crystal & space group & functional & volume [Å3/atom] \\
\hline
Ca5Pt2Sn5 & C2/m & r2SCAN & 25.7 \\
Ba2TlNbO6 & R-3, no. 148 & PBEsol & 14.8 \\
NbVNi14 & P4/mmm, no. 123 & r2SCAN & 11.0 \\
LiLuTeS & P3m1, no. 156 & r2SCAN+rVV10 & 25.2 \\